Simulation summary

[SCAN] PbBiSbB2O7 (R3), on the lattice of BaBiSbB2O7: effective mass of electrons = 0.62 m_e
[r2SCAN+rVV10] C7H3AgN2O2S (P21/c): effective mass of electrons = 3.10 m_e
[DFT-r2SCAN] NaNdP2S6 (P-1): effective mass of electrons = 1.30 m_e
[r2SCAN+U] Fr2KCeF6 (Fm-3m): effective mass of electrons = 0.44 m_e